monoclinic BaY2SnSe6 [No. 12]
functional: r²SCAN
crystallographic density D_x: 5.62 g/cm3
energy relative to the most stable decomposition products: 35 meV/atom
crystal binding energy relative to isolated atoms: 4.58 eV atom⁻¹

orthorhombic Sr3SnO4 [No. 29]
functional: r²SCAN
crystallographic density D_x: 5.23 g/cm3
crystal binding energy relative to isolated atoms: 5.06 eV atom⁻¹

Y2MgO4 [Pbca]
functional: r²SCAN
crystallographic density D_x: 4.94 g/cm3
energy relative to the most stable decomposition products: 174 meV/atom
crystal binding energy relative to isolated atoms: 6.49 eV atom⁻¹

orthorhombic NiWO4 (nickel tungstate) [No. 65]
functional: r²SCAN
crystallographic density D_x: 7.98 g/cm3
crystal binding energy relative to isolated atoms: 5.87 eV atom⁻¹

monoclinic CrTi2F9 [No. 8]
functional: r2SCAN+U
crystallographic density D_x: 2.98 g/cm3
energy relative to the most stable decomposition products: 14 meV/atom

amorphous Si0.86Ti0.14O2
functional: r2SCAN+rVV10
remark: a learned potential made the glass
dens.: 2.372 g/cm3
modulus of elasticity: 62.384 GPa
avg. CN of cations: 4.020
average bond length: 1.650 Å
energy of formation: -3.003 eV atom⁻¹

cubic Ti3AuN [No. 221]
functional: revTPSS
crystallographic density D_x: 8.51 g/cm3
N(E_F): 1.08 per eV per atom

rhombohedral Sc5Nb3Fe6Be9Al [No. 160]
functional: GGA-PBEsol
crystallographic density D_x: 5.30 g/cm3
energy relative to the most stable decomposition products: 76 meV/atom
N(E_F): 0.69 per eV per atom

rhombohedral Rb3Sc2Cl9 [No. 167]
functional: r2SCAN+rVV10
crystallographic density D_x: 2.89 g/cm3
energy relative to the most stable decomposition products: -15 meV/atom
crystal binding energy relative to isolated atoms: 4.10 eV atom⁻¹

CoBr2 [Pnnm]
functional: r2SCAN+rVV10
crystallographic density D_x: 5.23 g/cm3
energy relative to the most stable decomposition products: 55 meV/atom
crystal binding energy relative to isolated atoms: 3.22 eV atom⁻¹
expt.: CoBr2 (P-3m1): cohesive energy 2.99 eV per atom (heats of formation); CoBr2 (hexagonal, P-3m1): density 4.91 g/cm³ (298 K)

trigonal MgHgSeS [No. 156]
functional: r2SCAN+rVV10
crystallographic density D_x: 5.43 g/cm3
energy relative to the most stable decomposition products: 99 meV/atom
crystal binding energy relative to isolated atoms: 2.96 eV atom⁻¹

SiO2-Ta2O5-Al2O3-TiO2 glass (molar ratio 61.1:19.7:7.6:11.5)
functional: a learned potential
dens.: 3.806 g/cm3
total atom concentration: 64.120 atoms/nm³
cation coordination number (average): 4.435

cubic Zr3SnO8 [No. 215]
functional: GGA-PBEsol
crystallographic density D_x: 6.48 g/cm3
energy relative to the most stable decomposition products: 39 meV/atom

spinel MgV2O4 [No. 227]
functional: GGA-PBEsol
remark: not the ground state
crystallographic density D_x: 4.343 g/cm3
avg. NN distance r_NN: 1.965 Å
lattice constant a: 8.348 Å
mean distance d_avg of the 6 nearest atoms from the V site: 2.010 Å
expt.: density 4.31 g/cm³ (magnesiocoulsonite, spinel, natural mineral), a = 8.416 Å (spinel)

monoclinic BaVWO6 [No. 5]
functional: r2SCAN+U
crystallographic density D_x: 5.87 g/cm3

sulvanite Cu3NbTe4
functional: r²SCAN
crystallographic density D_x: 6.22 g/cm3
energy relative to the most stable decomposition products: -101 meV/atom
crystal binding energy relative to isolated atoms: 3.76 eV atom⁻¹

orthorhombic Zr2CuSi [No. 62], no spin
functional: r²SCAN
crystallographic density D_x: 6.50 g/cm3
crystal binding energy relative to isolated atoms: 5.60 eV atom⁻¹
N(E_F): 0.654 per eV per atom

triclinic Ca3TiOS4 [No. 1]
functional: r²SCAN
crystallographic density D_x: 2.79 g/cm3
energy relative to the most stable decomposition products: 59 meV/atom
crystal binding energy relative to isolated atoms: 5.23 eV atom⁻¹

rhombohedral CaZr(BO3)2 (calcium zirconium borate) [No. 148]
functional: r²SCAN
crystallographic density D_x: 3.64 g/cm3
energy relative to the most stable decomposition products: 9 meV/atom
crystal binding energy relative to isolated atoms: 6.89 eV atom⁻¹

monoclinic SrMnN2 [No. 14]
functional: r²SCAN
crystallographic density D_x: 4.91 g/cm3
crystal binding energy relative to isolated atoms: 4.46 eV atom⁻¹

KMgAsO4·6H2O [Pmn21]
functional: r2SCAN+rVV10
crystallographic density D_x: 2.14 g/cm3

tetragonal ScMnCo4Al2 [No. 123]
functional: GGA-PBEsol
crystallographic density D_x: 6.77 g/cm3
energy relative to the most stable decomposition products: 37 meV/atom
N(E_F): 0.37 per eV per atom

trigonal Ba3Si6O9N4 [No. 143]
functional: r²SCAN
crystallographic density D_x: 4.18 g/cm3
energy relative to the most stable decomposition products: -14 meV/atom
crystal binding energy relative to isolated atoms: 6.22 eV atom⁻¹

amorphous SrSiScOxNy (Sr:Si:Sc = 51:39:10, O:N = 68:32)
functional: a learned potential
dens.: 3.848 g/cm3
total atom concentration: 65.574 atoms/nm³
cation coordination number (average): 5.471